According to r2SCAN meta-GGA, CaBi3O6 (R-3) has a reflectance contrast between polarisations at 633 nm of 6 points and a CIELAB a* − b* of -2.7.